Calculations on (C2H5N4)(NO3) (space group Cc) with r2SCAN+rVV10 yield a bulk over shear modulus of 2.32, a longitudinal sound speed of 4.06 km/s, a transverse sound speed of 2.13 km/s, a mean sound speed of 2.38 km/s, a Debye temperature of 338 K and a minimum lattice thermal conductivity of 1.1 W/(m K).
With DFT-r2SCAN, we obtain for Sc5CSe4 (space group I4/m) (remark: metallic, and in good metals electrons carry most of the heat) a bulk over shear modulus of 1.46, a longitudinal sound speed of 5.60 km/s, a transverse sound speed of 3.35 km/s, a mean sound speed of 3.71 km/s, a Debye temperature of 414 K and a minimum lattice thermal conductivity of 0.96 W/(m K).